Simulation summary

PBEsol+DMFT at 600 K, paramagnetic predicts that ZnNi4O6 (Cmcm) has a largest equal-time local moment ⟨m_z²⟩^(1/2) from dynamical mean-field theory (DMFT) of 1.84 μ_B, a largest long-lived local moment along one axis in paramagnetic DMFT of 1.74 μ_B and a DMFT gap in the paramagnetic phase of 0.0 eV.